DFT-r2SCAN predicts that AuInS2 in #166 has a shear modulus of 16.2 GPa and an elastic modulus (E) of 45.1 GPa.
When unstrained CaF2 (phase not stated) is measured, the static permittivity is 6.8 (single crystal, static). DFT-PBE predicts that calcium difluoride in #136 ((001)-plane biaxial strain: +3.6%) has a static dielectric constant ε_0 of 6.7.